Simulation summary

CuHg2GaTe4 in I-42m by HSEsol → volume of the conventional unit cell 482.1 Å³, number of formula units Z 2
Sb7Te in R-3m by r2SCAN+rVV10 → volume of the conventional unit cell (hexagonal axes, 48 atoms) 1557 Å³
orthorhombic NaCaClBr2 in Cmcm by LDA → volume of the conventional unit cell (20 atoms) 516.7 Å³
LaBiRuO5 in P-1 by r2SCAN+rVV10 → volume of the conventional unit cell 434.2 Å³, number of atoms in the cell 32
rhombohedral MgZnSn2O6 in R3 by SevenNet-l3i5 (machine-learned potential) → volume of the conventional unit cell (hexagonal axes) 355.0 Å³, number of formula units Z 3, volume per atom 11.83 Å³
cubic Laves phase LaRh2 by HSE06+D3 → volume of the conventional unit cell 420.0 Å³, number of formula units Z 8
orthorhombic Zn(NH2)F in Pna21 by r²SCAN → volume of the conventional unit cell (Z = 4) 197.0 Å³
monoclinic Mg2Rh in C2/c by r²SCAN → volume of the conventional unit cell (Z = 4) 196.5 Å³, volume per atom 16.37 Å³
trigonal VTcCl6 in P-31m by r2SCAN+U → volume of the conventional unit cell 218.2 Å³, number of formula units Z 1, volume per atom 27.28 Å³
AuCu3-type TmPt3 by vdW-DF2 → volume of the conventional unit cell 75.64 Å³, number of atoms in the cell 4
orthorhombic Ba4GeTe2 in Cmcm by r²SCAN → volume of the conventional unit cell 1276 Å³, number of formula units Z 4
rhombohedral NaInO2 in R-3m by r²SCAN → volume of the conventional unit cell (hexagonal axes) 148.4 Å³, number of formula units Z 3, volume per atom 12.37 Å³
rhombohedral MgBe4SSe4 in R3m by HSE06 → volume of the conventional unit cell (hexagonal axes, Z = 3) 542.5 Å³
B20 AuBe by r²SCAN → volume of the conventional unit cell (Z = 4) 103.0 Å³, volume per atom 12.87 Å³
monoclinic CoNiGeSi in P21/m by PET-OMat-S (machine-learned potential) → volume of the conventional unit cell 102.1 Å³, number of formula units Z 2
rhombohedral YTl2InCl6 in R3 by rev-vdW-DF2 (remark: doubtful: it relaxed to a cell whose proportions differ from the given one's by over 8%) → volume of the conventional unit cell (hexagonal axes, 30 atoms) 952.8 Å³, volume per atom 31.76 Å³
monoclinic LiTa3O8 in P21/c by r²SCAN → volume of the conventional unit cell 549.0 Å³, number of formula units Z 4, volume per atom 11.44 Å³
tetragonal LuTaO4 in I41/a by PBEsol → volume of the conventional unit cell 281.6 Å³, number of formula units Z 4
hexagonal Al2O3 in P63/mmc by PBEsol → volume of the conventional unit cell 91.04 Å³, number of formula units Z 2, volume per atom 9.104 Å³
tetragonal TaMo in I4/mmm by EAM (force field) → volume of the conventional unit cell 266.5 Å³, number of formula units Z 8
hexagonal Zr5GeSb3 in P63/mcm by r²SCAN → volume of the conventional unit cell 382.0 Å³, number of formula units Z 2
Ag by SCC-DFTB (tight binding) → volume of the conventional unit cell 77.06 Å³, number of atoms in the cell 4
rhombohedral Sc2GeTe4 in R-3m by r2SCAN+rVV10 → volume of the conventional unit cell (hexagonal axes) 611.1 Å³, number of formula units Z 3
tetragonal Ba2InBi2 in P4/mbm by r2SCAN+rVV10 → volume of the conventional unit cell (10 atoms) 382.3 Å³